Simulation summary

r²SCAN predicts that a-W0.55Ir0.4Au0.05 (remark: a learned potential made the glass) has a specific mass of 19.7 g/cm3.

HSE06 predicts that MoTa3Se2S6 (Imm2) has a largest unsigned sphere-projected magnetic moment among tantalum sites of 0.37 μ_B and a largest unsigned sphere-projected magnetic moment among molybdenum sites of 0.33 μ_B.

r2SCAN+rVV10 predicts that ThKSb2Se6 (P2_1/c) has an average Bader volume per K atom of 20.8 Å^3, an average Bader volume per Th atom of 21.1 Å^3, an average Bader volume per Sb atom of 23.8 Å^3 and an average Bader volume per Se atom of 30.9 Å^3.

HSE06 predicts that GaSbSe (Cm) has a computed band gap E_g of 1.80 eV.

r²SCAN gives Ru2Nb5Ta (I4/mmm) a plasma energy ħω_p of 5.66 eV, a Fermi velocity v_F (rms) of 6.61 ×10⁵ m/s, an electrical resistivity times electron MFP of 10.9 ×10⁻¹⁶ Ω m², a lowest free-carrier plasma energy of 5.45 eV, a largest principal plasma frequency of 5.76 eV and a product of bulk resistivity and mean free path (ρ_0λ) along the optimal axis of 10.3 ×10⁻¹⁶ Ω m².

r²SCAN gives ZnZrNi2 (P4/mmm) a lowest zone-centre optic mode frequency (negative when imaginary) of 129.6 cm-1.

SevenNet-0 (machine-learned potential) predicts that the neutral V_{N} defect (site 1 of 2) in Sc5N4 (R-3m) (N-rich limit, 36-atom supercell) has a defect formation enthalpy ΔH_f of 4.19 eV.

r²SCAN predicts that ZrTi2Pd3Zn6 (Imm2) has a near-Fermi-level density of states (DOS, window half-width ≈ 0.4 eV) of 0.446 states/eV per atom, a maximum zone-centre phonon frequency ω_max of the modelled cell of 260.8 cm-1 and an enthalpy of mixing ΔH_mix from the F-43m end members TiPdZn2 and ZrPdZn2 of 2.227 meV atom⁻¹.

r2SCAN+rVV10 predicts that Hg2CdSe2S (Cmc21) has a formation enthalpy of -0.39 eV per atom.

r²SCAN gives Sr2PtGa3 (P-6m2) a G-modulus of 27.0 GPa, a tensile modulus of 69.7 GPa, a Poisson ratio (ν) of 0.29, a volumetric mass density of 6.40 g/cm3, a bulk modulus B of 52.0 GPa and a universal elastic anisotropy (A_U) of 0.33.

r2SCAN+rVV10 predicts that Pt (111)/Rb2TeCl6 (111) (remark: this method failed a lab check: work of separation) has a work of separation per unit area of 0.506 J m-2.

r²SCAN predicts that MgCuSbSe3 (P2_1/m) has a Cu 3d orbital occupancy per atom of 9.7, an occupied Cu 3d band centre relative to E_F of -2.75 eV, a Sb 5s orbital occupancy per atom of 1.9, an occupied Sb 5s band centre relative to E_F of -9.76 eV, a Sb 5p orbital occupancy per atom of 2.5 and a Se 4p orbital occupancy per atom of 4.8.

r²SCAN predicts that the (110) surface of TiCo4Ga3 (Im-3m) (remark: on the TiCo2Ga side of (110), O next to Ti, H to Co and Ti) has a r2SCAN activation energy for dissociation of adsorbed H2O of 0.45 eV, a transition-state energy E_TS for dissociative adsorption of H2O (r²SCAN) of -0.51 eV and a dissociative chemisorption energy of H2O with fragments on neighbouring sites at the r²SCAN level of -1.67 eV.

r²SCAN predicts that Sc2HfP2 (P4/mbm) has a C11 of 230 GPa, a C12 of 54.4 GPa, a C13 of 65.5 GPa, a C33 of 199 GPa, a C44 of 76.9 GPa and a C66 of 91.6 GPa.

r²SCAN gives the (0001) surface of Sc4PtAg2In (R-3m) (ending in half a plane of Ag over Sc) a surface energy averaged over both terminations of 1.39 J m-2 and an average tensile surface stress (τ_11 + τ_22)/2 of 1.6 N/m.

r²SCAN gives InNbRh2 (I4/mmm) a NN Rh–In separation of 2.79 Å and a NN Rh–Nb separation of 2.79 Å.